r2SCAN+U run on Sr3FeTiO7 [I4mm] finished: energy above the ground-state hull = 5 meV/atom, electronic DOS g(EF) = 0.06 per eV per atom, Sommerfeld constant without mass enhancement = 1.7 mJ/(mol K²), mass per unit volume = 5.21 g/cm^3
PBEsol+DMFT run on V3Ir2 [P4/mmm] finished: Sommerfeld constant = 14.065 mJ/(mol K²)
DFT-r2SCAN run on CaMgRh [Pnma] finished: energy above the ground-state hull = 8 meV/atom, E_coh = 3.48 eV atom⁻¹, electronic DOS g(EF) = 0.37 per eV per atom, Sommerfeld constant without mass enhancement = 2.64 mJ/(mol K²), mass per unit volume = 4.41 g/cm^3
PBEsol+DMFT run on HfZr2PdNi3P4 [Pm] finished: Sommerfeld constant = 5.49 mJ/(mol K²)
DFT-r2SCAN run on La2Ni5Zn5 [Pmmm] finished: energy above the ground-state hull = 51 meV/atom, E_coh = 3.52 eV atom⁻¹, electronic DOS g(EF) = 0.58 per eV per atom, Sommerfeld constant without mass enhancement = 16.4 mJ/(mol K²), mass per unit volume = 7.93 g/cm^3
DFT-r2SCAN run on SrAuZn [C2/m] finished: energy above the ground-state hull = 33 meV/atom, E_coh = 2.81 eV atom⁻¹, electronic DOS g(EF) = 0.50 per eV per atom, Sommerfeld constant without mass enhancement = 3.54 mJ/(mol K²), mass per unit volume = 8.10 g/cm^3, E_form (SOC) = -0.593 eV atom⁻¹
r2SCAN+rVV10 run on Y5BiSb4 [Immm] finished: energy above the ground-state hull = 1 meV/atom, E_coh = 4.90 eV atom⁻¹, electronic DOS g(EF) = 0.11 per eV per atom, Sommerfeld constant without mass enhancement = 2.6 mJ/(mol K²), mass per unit volume = 6.35 g/cm^3, E_form (SOC) = -1.349 eV atom⁻¹
DFT-r2SCAN run on La2NiAg3 [Pmm2] finished: energy above the ground-state hull = 58 meV/atom, E_coh = 3.76 eV atom⁻¹, electronic DOS g(EF) = 0.75 per eV per atom, Sommerfeld constant without mass enhancement = 10.68 mJ/(mol K²), mass per unit volume = 7.74 g/cm^3
DFT-r2SCAN run on Zr2MnIr4Si3 [P-4m2] finished: energy above the ground-state hull = 78 meV/atom, E_coh = 6.63 eV atom⁻¹, electronic DOS g(EF) = 0.47 per eV per atom, Sommerfeld constant without mass enhancement = 11.1 mJ/(mol K²), mass per unit volume = 11.42 g/cm^3, E_form (SOC) = -0.914 eV atom⁻¹
DFT-r2SCAN run on ordered Mg3In0.75Ga0.25 [P4/mmm] finished: energy above the ground-state hull = 12 meV/atom, E_coh = 2.01 eV atom⁻¹, electronic DOS g(EF) = 0.38 per eV per atom, Sommerfeld constant without mass enhancement = 3.56 mJ/(mol K²), mass per unit volume = 3.38 g/cm^3
PBEsol+DMFT run on CrB3 [R-3m] finished: Sommerfeld constant = 0.368 mJ/(mol K²)
r2SCAN+rVV10 run on amorphous Al69Y31 oxide (remark: a learned potential made the glass) finished: phonon entropy at room temperature = 1.92 k_B per atom, zero-point energy = 81.5 meV/atom
DFT-r2SCAN run on Hf4Co3Ir [R-3m] finished: energy above the ground-state hull = 0.0 meV/atom, E_coh = 6.44 eV atom⁻¹, electronic DOS g(EF) = 0.40 per eV per atom, Sommerfeld constant without mass enhancement = 7.44 mJ/(mol K²), mass per unit volume = 13.72 g/cm^3, E_form (SOC) = -0.604 eV atom⁻¹
DFT-r2SCAN run on Sc2Pd4Sn3 [P-3m1] finished: energy above the ground-state hull = 113 meV/atom, E_coh = 4.49 eV atom⁻¹, electronic DOS g(EF) = 0.44 per eV per atom, Sommerfeld constant without mass enhancement = 9.36 mJ/(mol K²), mass per unit volume = 8.73 g/cm^3, E_form (SOC) = -0.681 eV atom⁻¹
DFT-r2SCAN run on La2ScMg [P4/mmm] finished: energy above the ground-state hull = 68 meV/atom, E_coh = 3.40 eV atom⁻¹, electronic DOS g(EF) = 1.15 per eV per atom, Sommerfeld constant without mass enhancement = 10.88 mJ/(mol K²), mass per unit volume = 4.64 g/cm^3
PBEsol+DMFT run on TiRh7 [Fm-3m] finished: Sommerfeld constant = 21.072 mJ/(mol K²)